Simulation summary

formula; space group; case; method; result
Pt₂Al₃; #164; uniaxial strain ε = -2% along [112̄0]; HSE12s; theoretical band gap 0.00 eV
Hf₃NbRh₂; #123; -; DFT-r2SCAN; "average Bader volume of Hf 14.7 Å³; average Bader volume of Nb 20.9 Å³; average Bader volume of Rh 21.5 Å³"
CuAuIn₂S₄; #42; F_S center, Wyckoff position 8d at (0.22, 0, 0.86), chemical potential limit that minimizes the defect formation energy; r2SCAN with HSE06 band edges; midgap formation energy 0.86 eV
NdAu₂In₄; #62; -; DFT-r2SCAN; "indium 5p occupation number per atom 2.1; DOS-weighted average of E − E_F over occupied In 5p states -3.42 eV"
HP-KB₃O₅; -; -; DFT-r2SCAN; "E_above_hull 5 meV/atom; E_coh per atom 6.32 eV/atom; D_calc 2.71 g/cc"
Ag₃Au₁₂Al; #123; -; DFT-r2SCAN; "average Bader volume of Ag 15.2 Å³; average Bader volume of Au 18.5 Å³; average Bader volume of Al 8.0 Å³"
CaY₂ZrO₆; #146; V_Y center, 3a (0, 0, 0.72), allowed μ_i giving the lowest defect ΔH_f; r2SCAN with HSE06 band edges; "charge-state +1 formation energy (E_F at the VB maximum) 4.63 eV; charge-state 0 formation energy (E_F at the VB maximum) 5.73 eV; charge-state -2 formation energy (E_F at the VB maximum) 8.55 eV; charge-state -3 formation energy (E_F at the VB maximum) 10.47 eV"
Cr₃B₇O₁₃Br; #219; -; r2SCAN+U; net magnetic moment μ 0.00 μB per atom